DFT results

[r²SCAN] MnB4 (Immm, #71): volume of the conventional unit cell (10 atoms) = 72.80 Å³
[HSE06] Mg2Fe3Ga (R-3m): volume of the conventional unit cell (hexagonal axes, 18 atoms) = 288.0 Å³
[r2SCAN+D4] Bi12SiO20 (I23, #197): volume of the conventional unit cell (Z = 2) = 1029 Å³
[r2SCAN+D3(BJ)-ATM] HfTi5In2 (Cmmm, #65): volume of the conventional unit cell = 295.5 Å³, number of formula units Z = 2, volume per atom = 18.47 Å³
[SevenNet-0 (machine-learned potential)] YFeF6 (C2/m, #12): volume of the conventional unit cell (Z = 2) = 233.1 Å³, volume per atom = 14.57 Å³
[r²SCAN] BaAg2Zn3 (P6/mmm, #191): volume of the conventional unit cell (Z = 1) = 126.4 Å³
[MACE-MPA-0 (machine-learned potential)] TiTaRuCo3 (R3m, #160): volume of the conventional unit cell (hexagonal axes) = 240.4 Å³, number of formula units Z = 3
[PBEsol] RbCuGe2 (P42/mmc, #131) (remark: doubtful: two programs disagree under PBEsol): volume of the conventional unit cell = 320.1 Å³, number of atoms in the cell = 8
[LDA] NbCo4Al5 (P4/mmm): volume of the conventional unit cell (Z = 1) = 119.8 Å³
[r²SCAN] CaSc2HfO6 (R-3, #148): volume of the conventional unit cell (hexagonal axes) = 418.9 Å³, number of formula units Z = 3, volume per atom = 13.96 Å³
[r²SCAN] SrPrAlO4 (I4mm): volume of the conventional unit cell = 175.0 Å³, number of formula units Z = 2
[non-SCC DFTB (tight binding)] Si2CN4 (Aea2): volume of the conventional unit cell = 331.2 Å³, number of formula units Z = 4
[r2SCAN+rVV10] Ag3SbO3 (C2/m): volume of the conventional unit cell = 420.6 Å³, number of formula units Z = 4
[PBEsol] ScY3Ga2N6 (P3m1, #156): volume of the conventional unit cell (Z = 1) = 180.0 Å³, volume per atom = 15.00 Å³
[r²SCAN] Co8Ga (I4/mmm): volume of the conventional unit cell = 199.8 Å³, number of formula units Z = 2
[PBE] In4AlSb5 (Cm, #8): volume of the conventional unit cell = 702.2 Å³, number of formula units Z = 2